Simulation summary

Compound	Symmetry	Theory	Remark	Result
AgZnF3	P4/mbm, No. 127	DFT (r2SCAN)	-	m*_DOS (electrons) 0.44 m0; effective density of states at the conduction band edge at 300 K 7.3e+18 cm⁻³; splitting between the lowest and second-lowest conduction bands 4.13 eV; mh 5.1 m0; hole DOS mass mdh 16 m0; effective valence band density of states (300 K) 1.7e+21 cm⁻³
Sc2CuSb4	P-4m2, No. 115	DFT (r2SCAN)	metallic, and in good metals electrons carry most of the heat	bulk/shear modulus ratio 2.40; longitudinal sound velocity 4.23 km s⁻¹; shear wave velocity 2.19 km s⁻¹; average sound velocity 2.45 km s⁻¹; characteristic Debye temperature Θ 256 K; κL,min 0.59 W/(m·K)